Calculated properties

Al5P3Se3 [Pmm2] was studied in r²SCAN, where its hole mass along the a-axis equals 0.36 m0 and its effective hole mass along the crystallographic c axis equals 3.1 m0.
Within r²SCAN, Sm2UO6 [Immm] is found to have a hole mass along the a-axis of 1.1 m0, a hole mass along the b-axis of 1.9 m0 and an effective hole mass along the crystallographic c axis of 2.4 m0.
Within r²SCAN, SrMo2O4(PO4)2 [P2_1/c] is found to have an effective mass of holes at 2° to the a-axis of 6.3 m0, a hole effective mass at 2° from the c* axis of 32 m0 and a hole mass along the b-axis of 35 m0.
ScNpO4(OH)2 [P-1] was studied in r²SCAN, where its effective hole mass along a direction tilted 21° from the c axis equals 1.2 m0, its mh* at 21° from [1−11] equals 3.7 m0 and its mh* at 13° from [110] equals 8.4 m0.
Within r²SCAN, SrTiN2 [P4/nmm] is found to have an in-plane (ab) hole effective mass of 0.43 m0 and an effective hole mass along the crystallographic c axis of 2.6 m0.
Rb2SrMnI6 [R-3] was studied in r²SCAN+U+rVV10, where its in-plane (ab) hole effective mass equals 5.8 m0 and its effective hole mass along the crystallographic c axis equals 2.2 m0.
C9H11N3O2 [P-1] was studied in r²SCAN+rVV10, where its mh* at 15° from [10−1] equals 6.7 m0, its mh* at 18° from [110] equals 11 m0 and its effective mass of holes at 30° to the a-axis equals 27 m0.
Rb5KBr6 [C2/m] was studied in r²SCAN+rVV10, where its hole mass along the b-axis equals 3.1 m0, its mh* at 4° from [101] equals 3.1 m0 and its mh* at 4° from [10−1] equals 3.2 m0.
TlBa2AcO5 [Cmc2_1] was studied in r²SCAN, where its hole mass along the a-axis equals 1.4 m0 and its effective hole mass along the crystallographic c axis equals 3.4 m0.
Within r²SCAN, Cu2BeSnSe4 [I-4] is found to have an in-plane (ab) hole effective mass of 0.86 m0 and an effective hole mass along the crystallographic c axis of 0.76 m0.
Within r²SCAN, La2SiO4Te [Pbcm] is found to have a hole mass along the b-axis of 0.37 m0, a hole mass along the a-axis of 4.9 m0 and an effective hole mass along the crystallographic c axis of 6.0 m0.
FrNa5As2 [Immm] was studied in r²SCAN+rVV10, where its hole mass along the a-axis equals 0.53 m0, its hole mass along the b-axis equals 1.6 m0 and its effective hole mass along the crystallographic c axis equals 11 m0.
Within r²SCAN+rVV10, ordered W0.875Mo0.125Se2 [P-6m2] is found to have an in-plane (ab) hole effective mass of 0.80 m0 and an effective hole mass along the crystallographic c axis of 1.0 m0.
Ba2TaAs3 [Cmce] was studied in r²SCAN+rVV10, where its hole mass along the a-axis equals 0.12 m0, its effective hole mass along the crystallographic c axis equals 0.55 m0 and its hole mass along the b-axis equals 6.5 m0.
Within r²SCAN, RbK2Gd(PO4)2 [P-3m1] is found to have an in-plane (ab) hole effective mass of 7.3 m0 and an effective hole mass along the crystallographic c axis of 3.9 m0.
Within r²SCAN+rVV10, CrSbSe3 [Pnma] is found to have a hole mass along the a-axis of 0.67 m0, a hole mass along the b-axis of 0.68 m0 and an effective hole mass along the crystallographic c axis of 1.1 m0.